{"formula": "anti-K2NiF4-type Ca₄As₂O", "xc": "DFT-HSE06", "cell volume V [Å³]": 318.1, "number of atoms in the cell": 14}
{"formula": "YSiBr", "sg": "P-3m1", "xc": "DFT-PBE", "cell volume [Å³]": 164.1, "number of formula units Z": 2}